formula; space group; functional; remark; result
ZnGeTe₂; P3m1; r²SCAN; -; net magnetic moment 0.00 μB/formula unit
TiHfCl₆; Fm3̄m; sX-LDA; another spin order may be lower; net magnetic moment 2.0 μB per formula unit
BeFe₂B₂; P4/mbm; r²SCAN; -; total spin moment 0.00 μB/formula unit
BiY₃Te₃; R3m; PBE; -; total spin moment 0.00 μB per formula unit
Al₂VO₈P; P1; PBEsol; -; total spin moment 0.00 μB per formula unit
AuCoSe₂Br₄; C2; r2SCAN+rVV10; -; magnetic moment 0.00 μB per formula unit
In₂Ti₄C; Pnnm; r²SCAN; -; magnetic moment per formula unit 0.00 μB
LuCr2AlO6; R3; TASK; another spin order may be lower; total spin moment 6.0 μB/formula unit
Mn₂Ge; I4/mmm; r²SCAN; -; magnetic moment 6.95 μB per formula unit
VBa₂₄Si₇O₄₀; I4̄m2; r2SCAN0; the magnetic order is undecided; magnetic moment per formula unit 1.00 μB
SnGaPd₄Mn₂; R3̄m; r²SCAN; -; total magnetization 8.83 μB per formula unit
Sc₄As₃Se; Pm3̄m; r2SCAN+rVV10; -; net magnetic moment 0.00 μB per formula unit
BHSe; P6₃mc; HSE06+D3; -; net magnetic moment 0.00 μB/formula unit
Sn₂Ag₂Te₃; R3̄m; r2SCAN+rVV10; -; total magnetic moment 0.00 μB/formula unit
IrNpCu₂O₈; Cmmm; r2SCAN+U; -; magnetic moment 0.00 μB per formula unit
Lu₄Nb₃O₁₆As; C2; r²SCAN; -; total magnetization 0.00 μB per formula unit
ZnRuMo₈; C2/m; r²SCAN; -; total magnetic moment 0.00 μB per formula unit
MgSO₃·5H₂O; P1; r²SCAN; -; net moment per formula unit 0.00 μB
In₃Cu₂Ge; P4̄m2; r²SCAN; -; total magnetic moment 0.00 μB per formula unit
K2Ca(CO3)2; R-3m; PBE; -; total spin moment 0.00 μB/formula unit
Nb₂Fe₅O₁₂; R3; r2SCAN+rVV10; the magnetic order is undecided; magnetic moment 0.00 μB per formula unit
BaVZnF6; P312; ωB97X; another spin order may be lower; magnetic moment 3.00 μB/formula unit
CsTi4Cu2Bi2; P4/mmm; r²SCAN; -; net moment per formula unit 0.00 μB
SnPd₂Er; Fm3̄m; WC; other calculations of this phase find no net moment; magnetic moment per formula unit 2.56 μB
SnBeAg₂Se₄; I4̄2m; r²SCAN; -; magnetic moment 0.00 μB/formula unit
perovskite potassium zinc fluoride; Pm3̄m; r²SCAN; -; net moment per formula unit 0.00 μB
FeF3; P6/mmm; r²SCAN; -; magnetic moment 0.00 μB per formula unit
NbW3C3N; Pmm2; r²SCAN; -; total magnetization per formula unit 0.00 μ_B
Gd₂O₃ (gadolinia); Ia3̄; LDA; -; total magnetization per formula unit 0.00 μ_B
Fe₄Mn₁₉C₆; Imm2; PBE; another spin order may be lower; total magnetic moment 15.72 μB per formula unit
Li₃AsSe₄; I4̄2m; HSE06; -; magnetic moment 0.00 μB per formula unit
Na2RuCl6; R-3; rVV10+SOC; another spin order may be lower; total spin moment 1.98 μB per formula unit